Computed values

tetragonal W2IrCo (space group P4/mmm, tetragonal) by PET-OMat-S (machine-learned potential) → volume of the unit cell (Z = 1) 56.93 Å³
Ti4Pd3Pt (space group Fmm2) by r²SCAN → volume of the conventional unit cell (Z = 4) 494.9 Å³
tetragonal NaScSnS4 (space group P4122, tetragonal) by r²SCAN → unit cell volume (28 atoms) 655.8 Å³
cubic Nb3Sb (space group Pm-3n, cubic) by r²SCAN → unit cell volume (8 atoms) 147.3 Å³
triclinic TlPbCuSiO4 (space group P-1, triclinic) by r2SCAN+U → unit cell volume 526.1 Å³, number of atoms in the cell 32
trigonal CdZnTe2 (space group P3m1, trigonal) by optB88-vdW → unit cell volume 132.0 Å³, number of formula units Z 1
orthorhombic CdMg3S4 (space group Pmm2, orthorhombic) by LDA → unit cell volume 178.5 Å³, number of atoms in the cell 8, volume per atom 22.31 Å³
trigonal GeSbCl (space group P3m1, trigonal) by PBEsol → volume of the unit cell (3 atoms) 77.20 Å³
orthorhombic LiPbAlAs2 (space group Pmmm, orthorhombic) by PBE+D3(BJ) → unit cell volume (Z = 1) 126.1 Å³
orthorhombic In3GaSe4 (space group Cmcm, orthorhombic) by HSE06 → unit cell volume (32 atoms) 923.4 Å³
tetragonal YNiP (space group I41md, tetragonal) by r²SCAN → unit cell volume 201.8 Å³, number of formula units Z 4
tetragonal LiBBr4 (space group P-42c, tetragonal) by r2SCAN+rVV10 → unit cell volume (12 atoms) 326.3 Å³, volume per atom 27.19 Å³
tetragonal BiOCl by PBE+D3 → volume of the conventional unit cell 112.1 Å³, number of atoms in the cell 6, volume per atom 18.69 Å³
alpha-Ti3C2Si by SevenNet-0 (machine-learned potential) → volume of the unit cell 145.2 Å³, number of formula units Z 2
Ba2ScZrO6 (space group Fm-3m) by PBEsol → volume of the unit cell 580.3 Å³, number of atoms in the cell 40, volume per atom 14.51 Å³
trigonal CaYLi2Sn2 (space group P-3m1, trigonal) by HSE06 → conventional cell volume 146.2 Å³, number of formula units Z 1
murashkoite (FeP) by PBEsol → cell volume 87.71 Å³, number of formula units Z 4
CaCo2O4 (space group P2/m) by r2SCAN+rVV10 → cell volume V (7 atoms) 73.36 Å³, volume per atom 10.48 Å³
monoclinic Y6N5F (space group C2/m, monoclinic) by r²SCAN → volume of the unit cell 352.8 Å³, number of formula units Z 2
tetragonal Cu2NiSn (space group P4/mmm, tetragonal) by r²SCAN → cell volume V 53.72 Å³, number of atoms in the cell 4
tetragonal MgHfO3 (space group I4/mcm, tetragonal) by HSE06 → unit-cell volume (Z = 4) 244.4 Å³, volume per atom 12.22 Å³
orthorhombic SrRuAl2 (space group Cmcm, orthorhombic) by r²SCAN → unit-cell volume 355.0 Å³, number of formula units Z 4, volume per atom 22.18 Å³
2H-SiC (space group P63mc) by SCAN → volume of the unit cell (4 atoms) 41.43 Å³, volume per atom 10.36 Å³
Cd2SeS (space group R3m) by HSE06+D3 → conventional cell volume (hexagonal axes, 12 atoms) 312.7 Å³
bcc In by LAK → cell volume V 59.01 Å³, number of atoms in the cell 2
tetragonal Rh5Cu (space group P4/mmm, tetragonal) by PBEsol → volume of the unit cell (6 atoms) 79.21 Å³, volume per atom 13.20 Å³
monoclinic Li3Zn(CO3)(PO4) (space group P21, monoclinic) by r²SCAN → cell volume (Z = 2) 264.9 Å³
Al3GaP4 (space group P-43m) by rSCAN → volume of the conventional unit cell 164.0 Å³, number of atoms in the cell 8
orthorhombic TiMo2RuN2 (space group Imm2, orthorhombic) by SevenNet-0 (machine-learned potential) → volume of the unit cell 144.4 Å³, number of formula units Z 2, volume per atom 12.03 Å³
trigonal Pt2Ga2Sn (space group P-3m1, trigonal) by LDA → volume of the conventional unit cell 88.26 Å³, number of formula units Z 1, volume per atom 17.65 Å³
Cd2ZnS3 (space group P3m1) by Stillinger-Weber (force field) → unit cell volume (Z = 1) 137.9 Å³
trigonal YbCl2 (space group P-3m1, trigonal) by r2SCAN+rVV10 → volume of the unit cell 78.46 Å³, number of formula units Z 1